Simulation summary

Calculations on Tl3Pu2SbSe6 (C2/m) with r2SCAN+rVV10 yield a DOS effective mass md* of the conduction band of 5.2 m₀, an effective density of states in the conduction band at 300 K of 3e+20 cm⁻³, an energy of the next same-spin conduction band above the lowest conduction band of 0.01 eV, a hole effective mass mp* of 2.8 m₀, a valence-band density-of-states effective mass of 2.5 m₀ and a NV (300 K) of 9.7e+19 cm⁻³.